C2HCl5 (space group Pnma), +1.6% uniaxial strain along [001] | r2SCAN+D3(BJ) | distance from chlorine to the furthest atom in its first coordination sphere 1.777 Å